{"formula": "Ta2Ce3N6", "sg": "I4/mmm, #139", "xc": "DFT (r2SCAN)", "unit cell volume [Å³]": 321.9, "number of atoms in the cell": 22}
{"formula": "Ni2Sr2KO6", "sg": "I4/mmm, #139", "xc": "r²SCAN+U", "volume of the unit cell [Å³]": 299.4, "number of formula units Z": 2}